DFT results

r2SCAN run on GdAu2O4 (C2/c) finished: m_h* (4° from c) = 5.9 m_0, effective mass of holes in the b direction = 14 m_0, m* of holes at 4° from the normal to (100) = 19 m_0
r2SCAN+rVV10 run on ordered ZrI0.5Cl2.5 (Amm2, orthorhombic) finished: effective hole mass parallel to a = 0.089 m_0, c-axis hole mass m_h,c = 32 m_0